DFT results

crystal	space group	case	theory	remark	result	expt.
Ga5Al	No. 65	-	r2SCAN	-	E above hull 131 meV/atom; E_coh 2.83 eV per atom; DOS at the Fermi level 0.33 per eV per atom; bare Sommerfeld coefficient 4.68 mJ/(mol K²); density 5.98 g/cm^3	-
Nb2SeS	Pmm2	Pmm2 order with 25% unlike pairs	PBEsol+DMFT	-	Sommerfeld coefficient γ 8.552 mJ/(mol K²)	-
LaY2Pd	No. 63	-	r2SCAN	-	E above hull 34 meV/atom; E_coh 4.50 eV per atom; DOS at the Fermi level 0.92 per eV per atom; bare Sommerfeld coefficient 8.64 mJ/(mol K²); density 5.89 g/cm^3	-
TiAuZn2	P4/mmm	-	PBEsol+DMFT	-	Sommerfeld coefficient γ 13.892 mJ/(mol K²)	-
niobium monoselenide (NbSe)	No. 187	-	PBEsol+DMFT	-	Sommerfeld coefficient γ 4.338 mJ/(mol K²)	-
CaNiAs	No. 109	-	r2SCAN	-	E above hull 6 meV/atom; E_coh 4.10 eV per atom; DOS at the Fermi level 0.47 per eV per atom; bare Sommerfeld coefficient 3.33 mJ/(mol K²); density 5.06 g/cm^3	-
AgPt3	No. 47	-	r2SCAN	-	lowest Γ-point phonon frequency excluding acoustic modes (imaginary reported as negative) 74.88 cm^-1; direction-averaged CLTE at 300 K 10.65 ×10⁻⁶ K⁻¹; Grüneisen coefficient at a temperature of 300 K 2.626; constant-pressure heat capacity at 300 K 102.48 J/(mol K); entropy at 298.15 K 166.08 J/(mol K)	-
TiNiP2	No. 129	-	r2SCAN	-	E above hull 74 meV/atom; E_coh 4.87 eV per atom; DOS at the Fermi level 0.25 per eV per atom; bare Sommerfeld coefficient 2.36 mJ/(mol K²); density 5.39 g/cm^3	-
silver phosphate (Ag3PO4)	No. 31	-	r2SCAN	-	phonon entropy at 50 K 48.0 J/(mol K); phonon entropy at 100 K 101.6 J/(mol K); phonon entropy at 200 K 180.8 J/(mol K); phonon entropy at 298 K 238.4 J/(mol K); phonon entropy at 600 K 356.0 J/(mol K); phonon entropy at 1000 K 452.0 J/(mol K)	Ag3PO4 (cubic, P-43n): standard entropy 258 J/(mol K) (298 K)
a-Fe85.4Hf1.4B13.2 (at.%)	-	-	r2SCAN	a learned potential made the glass	S_vib(300 K) 3.19 k_B per atom; zero-point energy 44.8 meV/atom	-
Co5NiAl6	No. 65	-	PBEsol+DMFT	-	Sommerfeld coefficient γ 22.88 mJ/(mol K²)	-
Ag2Ga2Bi	No. 139	-	r2SCAN	-	E above hull 139 meV/atom; E_coh 2.62 eV per atom; DOS at the Fermi level 0.39 per eV per atom; bare Sommerfeld coefficient 4.55 mJ/(mol K²); density 9.08 g/cm^3; spin-orbit-corrected formation energy per atom 0.127 eV per atom	-
TaNi6Sn	No. 123	-	r2SCAN	-	E above hull 6 meV/atom; E_coh 5.13 eV per atom; DOS at the Fermi level 0.51 per eV per atom; bare Sommerfeld coefficient 9.60 mJ/(mol K²); density 11.02 g/cm^3; spin-orbit-corrected formation energy per atom -0.240 eV per atom	-
dinickel phosphide (Ni2P)	No. 225	-	PBEsol	-	lowest Γ-point phonon frequency excluding acoustic modes (imaginary reported as negative) 240.5 cm^-1; direction-averaged CLTE at 300 K 9.421 ×10⁻⁶ K⁻¹; Grüneisen coefficient at a temperature of 300 K 1.801; constant-pressure heat capacity at 300 K 68.73 J/(mol K); entropy at 298.15 K 76.47 J/(mol K)	Ni2P (P-62m): linear thermal expansion coefficient 15.05 10⁻⁶/K (300 to 1073 K), heat capacity 64.81 J/(mol K) (298 K), standard entropy 77.4 J/(mol K) (298 K)
Bi2WO4(TeO3)2	No. 15	-	r²SCAN+rVV10	-	molar heat capacity at constant volume at 50 K 70 J/(mol K); molar heat capacity at constant volume at 100 K 147 J/(mol K); molar heat capacity at constant volume at 200 K 243 J/(mol K); molar heat capacity at constant volume at 298 K 294 J/(mol K); molar heat capacity at constant volume at 600 K 348 J/(mol K); molar heat capacity at constant volume at 1000 K 364 J/(mol K)	-
Ca4Ta6O19	No. 197	temperature: 300	PET-OMAD, anharmonic (SCPH), at 300 K, on a structure that the potential relaxed and DFT didn't	-	SCPH atomic volume at 300 K using a machine learning interatomic potential 13.66 A^3/atom; vibrational entropy at 300 K by SCPH in a learned potential 612 J/(mol K)	-
HfTaMn2	No. 225	-	PBEsol+DMFT	-	Sommerfeld coefficient γ 11.512 mJ/(mol K²)	-
CoRhIr	No. 156	-	r2SCAN	-	E above hull 58 meV/atom; E_coh 5.73 eV per atom; DOS at the Fermi level 1.19 per eV per atom; bare Sommerfeld coefficient 8.43 mJ/(mol K²); density 14.92 g/cm^3; spin-orbit-corrected formation energy per atom 0.024 eV per atom	-
Sc2MoO6	No. 150	-	r²SCAN, harmonic, at constant volume	-	r²SCAN-calculated harmonic lattice heat capacity Cv at 298 K 168.3 J/(mol K)	-
CuCrHfS4	No. 8	-	r2SCAN	-	phonon entropy at 50 K 21.0 J/(mol K); phonon entropy at 100 K 63.0 J/(mol K); phonon entropy at 200 K 143.5 J/(mol K); phonon entropy at 298 K 203.0 J/(mol K); phonon entropy at 600 K 318.5 J/(mol K); phonon entropy at 1000 K 406.0 J/(mol K)	-
infinite-layer LaNiO2	-	-	r2SCAN	-	E above hull 145 meV/atom; E_coh 6.02 eV per atom; DOS at the Fermi level 0.10 per eV per atom; bare Sommerfeld coefficient 0.96 mJ/(mol K²); density 7.26 g/cm^3	-
SrHg2O2Cl2	P21/c	-	r2SCAN	-	molar heat capacity at constant volume at 50 K 65.1 J/(mol K); molar heat capacity at constant volume at 100 K 107.8 J/(mol K); molar heat capacity at constant volume at 200 K 142.8 J/(mol K); molar heat capacity at constant volume at 298 K 156.8 J/(mol K); molar heat capacity at constant volume at 600 K 169.4 J/(mol K); molar heat capacity at constant volume at 1000 K 172.9 J/(mol K)	-
Ir2Co4AlGa5	No. 139	-	PBEsol+DMFT	-	Sommerfeld coefficient γ 24.16 mJ/(mol K²)	-
1T-molybdenum disulfide (MoS2)	-	under 2 GPa	PBEsol+DMFT	-	Sommerfeld coefficient γ 2.751 mJ/(mol K²)	-
Y2NiPt	No. 26	-	r2SCAN	-	E above hull 0.0 meV/atom; E_coh 5.51 eV per atom; DOS at the Fermi level 0.67 per eV per atom; bare Sommerfeld coefficient 6.28 mJ/(mol K²); density 8.46 g/cm^3; spin-orbit-corrected formation energy per atom -0.857 eV per atom	-
VMo2P3	No. 155	-	PBEsol	-	direction-averaged CLTE at 300 K 5.510 ×10⁻⁶ K⁻¹; Grüneisen coefficient at a temperature of 300 K 1.389; constant-pressure heat capacity at 300 K 128.28 J/(mol K); entropy at 298.15 K 120.18 J/(mol K)	-
Pr7C3Br10	P-1	-	r²SCAN+rVV10	-	E above hull 0.0 meV/atom; DOS at the Fermi level 0.14 per eV per atom; bare Sommerfeld coefficient 6.6 mJ/(mol K²); density 5.18 g/cm^3	-
bismuth metaphosphate (BiP3O9)	No. 14	-	r2SCAN	-	molar heat capacity at constant volume at 50 K 43 J/(mol K); molar heat capacity at constant volume at 100 K 92 J/(mol K); molar heat capacity at constant volume at 200 K 162 J/(mol K); molar heat capacity at constant volume at 298 K 207 J/(mol K); molar heat capacity at constant volume at 600 K 276 J/(mol K); molar heat capacity at constant volume at 1000 K 304 J/(mol K)	-
1T-niobium diselenide (NbSe2)	-	uniaxially strained by +2.4% along [1-100], zero transverse strain	PBEsol+DMFT	-	Sommerfeld coefficient γ 5.373 mJ/(mol K²)	unstrained NbSe2 (P63/mmc): Sommerfeld coefficient 20.49 mJ/(mol K²)
Zr2NiPt	P21/m	-	r2SCAN	-	E above hull 2 meV/atom; E_coh 6.26 eV per atom; DOS at the Fermi level 0.45 per eV per atom; bare Sommerfeld coefficient 4.28 mJ/(mol K²); density 10.1 g/cm^3; spin-orbit-corrected formation energy per atom -0.830 eV per atom	-
BaNiIn	No. 194	-	PBEsol+DMFT	-	Sommerfeld coefficient γ 6.702 mJ/(mol K²)	-
Co3NiCu6	No. 160	-	PBEsol+DMFT at 600 K with a fixed double counting	-	magnetic-ion PDOS normalized to the total DOS at the poorer DMFT gap edge (0 when the gap is absent or determined by a wide band) 0.00 %; electronic heat capacity coefficient by DMFT 70 mJ/(mol K²)	-